First-principles data

Task: estimate the DFT-PBE result for Co7Fe4Nb2 in R-3m, #166.
Answer: unit cell volume (hexagonal axes, 39 atoms) 477.0 Å³

Q: What does rMS-RPBEl give for NbTa4MoC6 in P3m1, #156?
A: The unit cell volume (12 atoms) is 131.9 Å³.